Simulation summary

Q: What does DFT-r2SCAN give for tetragonal NaCu2SbS4 (space group No. 121) (remark: without LO-TO splitting)?
A: The top optical phonon is 345 cm-1.

Task: estimate the diffusion Monte Carlo on cohesion (with LDA's fixed nodes, against r2SCAN) result for zinc-blende BP (space group F-43m).
Answer: correction by diffusion Monte Carlo to the cohesive energy -0.08 eV per atom

Task: estimate the r2SCAN+U result for cubic Cs2KVF6 (space group No. 225) (remark: the magnetic order is undecided).
Answer: largest atomic moment 1.54 μB, magnetisation 0.13 T and lead of parallel spins over the best other order 0.0 meV per magnetic atom

Q: What does DFT-HSE06 give for Na2CdSe2 (space group Cmc21)?
A: The theoretical least direct gap is 2.21 eV.

Q: What does PET-OMat-S (machine-learned potential) give for diamond cubic Sn (uniaxial strain ∥ [111]: -1%)?
A: The energy relative to the unstrained cell is 0.679 meV/atom and the uniaxial stress, positive in tension is -0.600 GPa.

Q: What does DFT-r2SCAN give for cubic Cr6NiPt (space group No. 200)?
A: The density is 8.95 g/cm³, the energy above competing phases is 128 meV/atom, the cohesive energy is 3.90 eV/atom and the states at Fermi level is 0.62 per eV per atom.

Task: estimate the DFT-r2SCAN result for tetragonal Li4NH (space group No. 88).
Answer: net moment 0.00 μB/atom

Q: What does DFT-r2SCAN give for PtAsS (space group P213)?
A: The density is 9.35 g/cm³, the energy above competing phases is 72 meV/atom, the cohesive energy is 4.28 eV/atom and the states at Fermi level is 0.54 per eV per atom.

Task: estimate the r2SCAN+rVV10 result for cubic Li2InAs (space group No. 225).
Answer: net moment 0.00 μB/atom

Q: What does DFT-r2SCAN give for orthorhombic Ni3In2 (space group No. 51)?
A: The density is 8.95 g/cm³, the energy above competing phases is 65 meV/atom, the cohesive energy is 3.86 eV/atom and the states at Fermi level is 0.51 per eV per atom.

Task: estimate the DFT-r2SCAN result for cubic Sc4Pt7Ga6 (space group No. 229).
Answer: net moment 0.00 μB/atom

Task: estimate the PBE+D3(BJ) result for a freestanding sheet of hexagonal TiSSe (space group No. 186) (1 layer thick).
Answer: cleavage energy 0.48 J/m2

Q: What does DFT-r2SCAN give for orthorhombic CuF4 (space group No. 43)?
A: The density is 4.14 g/cm³, the energy above competing phases is 175 meV/atom and the cohesive energy is 2.65 eV/atom.

Task: estimate the DFT (LDA) result for tetragonal MgZnTe2 (space group No. 115).
Answer: energy of formation -0.59 eV/atom

Q: What does DFT-HSE06 give for rhombohedral Ba2CdO2S (space group No. 160)?
A: The theoretical band gap is 3.08 eV.

Q: What does r2SCAN+rVV10 give for orthorhombic Rb2AuAs (space group No. 63)?
A: The volume is 31.8 Å³/atom.

Q: What does r2SCAN+rVV10, from the optical spectrum give for rhombohedral PtTe (space group No. 166)?
A: The plasma energy of the free electrons is 6.24 eV.

Task: estimate the r2SCAN+rVV10 result for trigonal Sr2NHF2 (space group No. 156).
Answer: energy of formation -2.54 eV/atom

Q: What does DFT-r2SCAN give for Rh2FeGe (space group I4/mmm)?
A: The net moment is 1.03 μB/atom.
In the lab, Rh2FeGe (phase not stated) shows a saturation moment per atom of 0.547 μB (77 K, in 3 kOe).

Q: What does PET-OMAD-S (machine-learned potential) give for tetragonal HfGeS (space group No. 129)?
A: The shear modulus (Hill average) is 75.20 GPa, the Young's modulus (Hill average) is 189.5 GPa, the elastic constant C11 is 214.7 GPa, the elastic constant C12 is 106.4 GPa, the elastic constant C13 is 72.91 GPa and the elastic constant C33 is 251.9 GPa.

Task: estimate the DFT-r2SCAN result for Sc2Sn7 (space group Pmmn).
Answer: energy above competing phases 48 meV/atom and states at Fermi level 0.46 per eV per atom

Task: estimate the DFT-PBEsol result for Au2CuIn (space group P3m1).
Answer: volume 17.0 Å³/atom

Task: estimate the DFT-PBEsol result for trigonal GaAlP2 (space group No. 156).
Answer: bulk modulus 86 GPa

Q: What does DFT-r2SCAN give for tetragonal BaMnSbF (space group No. 129)?
A: The theoretical least direct gap is 1.14 eV.

Task: estimate the DFT-r2SCAN result for tetragonal Sr2CuO2Cl2 (space group No. 139) (element: O, hole: whole).
Answer: distance of the first peak above the first inflection 0.6 eV

Q: What does PET-OMat-S (machine-learned potential) give for tetragonal InAl2P2As (space group No. 119)?
A: The bulk modulus is 70 GPa.

Task: estimate the DFT-r2SCAN result for B2 LuAu (space group Pm-3m).
Answer: phonon-limited resistivity at 300 K along the best direction in r2SCAN 18.18 μΩ cm

Task: estimate the DFT-PBEsol result for NaN3 (space group R-3m).
Answer: volume 14.6 Å³/atom

Task: estimate the DFT-HSE06 result for tetragonal CaSO4 (space group No. 102).
Answer: theoretical least direct gap 6.60 eV

Task: estimate the PBE+D3(BJ) result for Zn2STe (space group R3m) (+1.5% biaxial strain in the (0001) plane).
Answer: volume 24.0 Å³/atom

Q: What does PBEsol+D3(BJ) give for the orthorhombic Cd3SSeTe(100) surface (space group No. 44) (thickness t = 6.6 Å) (remark: doubtful: it includes the strain energy of another functional's geometry)?
A: The surface energy is 0.61 J/m2.

Q: What does r2SCAN+rVV10 give for monoclinic CsHgScSe3 (space group No. 11)?
A: The volume is 29.8 Å³/atom.